When MgTiZn2 (#123) is calculated with r2SCAN, the average volume per atom is 16.1 Å³ per atom.
We ran r2SCAN on Sc5Ga6Al (#71) and found that its average volume per atom is 18.2 Å³ per atom.
We ran LDA on RuCoNiAl3 (#99) (biaxially strained by -1% in the (001) plane) and found that its average volume per atom is 11.7 Å³ per atom.
We ran r2SCAN on RuRhCr2P4 (Pm) (remark: not the ground state; doubtful: it relaxed to a cell whose proportions differ from the given one's by over 8%) and found that its average volume per atom is 13.6 Å³ per atom.